CaGe2O5 (P-1) by HSE06 with spin-orbit coupling -> HSE06 direct–fundamental gap difference including SOC 0.03 eV, Eg(HSE06) − Eg(HSE06+SOC) 0.00 eV